First-principles data

Co₃Cu₃Ni in R3m, no. 160; EAM (force field); unit cell volume (hexagonal axes, Z = 3): 239.1 Å³; volume per atom: 11.38 Å³
Sr3Y4O9 in R3; PBEsol; unit cell volume (hexagonal axes): 760.4 Å³; number of formula units Z: 3
B₄W in Immm, no. 71; PET-OMat-S (machine-learned potential); unit cell volume (10 atoms): 85.89 Å³; volume per atom: 8.589 Å³
La2RhSi in R3m; r2SCAN+rVV10; unit cell volume (hexagonal axes): 349.0 Å³; number of atoms in the cell: 12
MgO₃Ti in C2/m, no. 12; r2SCAN+U; unit cell volume: 216.6 Å³; number of formula units Z: 4; volume per atom: 10.83 Å³
ClI₃Mn₂ in C2, no. 5; r2SCAN+U+rVV10; unit cell volume: 436.1 Å³; number of atoms in the cell: 12
RhIr2Te3Cl3 in C2/m; r2SCAN+D4; unit cell volume: 856.8 Å³; number of atoms in the cell: 36
BaPd₂Sr₂ in Cmc2₁, no. 36; PET-MAD-S 1.6 (machine-learned potential); unit cell volume: 685.4 Å³; number of formula units Z: 4
CaHPZn in R-3m, no. 166; B3PW91; unit cell volume (hexagonal axes, 24 atoms): 404.5 Å³; volume per atom: 16.85 Å³
Al₃Ge₂PdZr₃ in P-62m, no. 189; AM05; unit cell volume: 153.9 Å³; number of formula units Z: 1
Ag₂CdSe₂SnTe₂ in Fmm2, no. 42; r2SCAN; unit cell volume (32 atoms): 988.4 Å³
AsSbSeTe2 in R3m; MACE-MPA-0+D3(BJ) (machine-learned potential); unit cell volume (hexagonal axes, Z = 3): 417.4 Å³; volume per atom: 27.83 Å³
SZr in P-62m, no. 189; r2SCAN; unit cell volume: 119.0 Å³; number of formula units Z: 3
HgMg₂Se₃ in Cc, no. 9; r2SCAN+rVV10; unit cell volume (24 atoms): 645.4 Å³
AlBN₂ in R3m, no. 160; rSCAN; unit cell volume (hexagonal axes, Z = 3): 98.16 Å³
Zr4Co7Ge6 in Im-3m; SevenNet-0 (machine-learned potential); unit cell volume (34 atoms): 492.6 Å³
CPSc₃ in Cmcm, no. 63; r2SCAN; unit cell volume (Z = 4): 332.7 Å³
Cs2EuMg2Te4 in Ima2; PBE; unit cell volume: 1541 Å³; number of formula units Z: 4
AlO₂Rb in Fd-3m, no. 227; r2SCAN; unit cell volume: 516.8 Å³; number of formula units Z: 8
LiCu6Al3 in P21/m; r2SCAN; unit cell volume (Z = 2): 249.2 Å³; volume per atom: 12.46 Å³
BaUTe4 in C2/m; PBEsol; unit cell volume (Z = 4): 781.9 Å³
Ba2Bi2OSe4 in C2/m; r2SCAN; unit cell volume: 2164 Å³; number of atoms in the cell: 72
CsRu₂Se₃ in Cmcm, no. 63; r2SCANh; unit cell volume: 670.1 Å³; number of atoms in the cell: 24
H₂Pd₃ in P-3m1, no. 164; r2SCAN; unit cell volume (5 atoms): 52.00 Å³